Calculated properties

Within GFN1-xTB (tight binding), SnGe in P3m1 is found to have a unit cell volume of 228.8 Å³, a number of formula units Z of 4 and a volume per atom of 28.61 Å³.
Co2CuSn in P4/mmm was studied in MACE-MPA-0 (machine-learned potential), where its cell volume V equals 52.52 Å³, its number of atoms in the cell equals 4 and its volume per atom equals 13.13 Å³.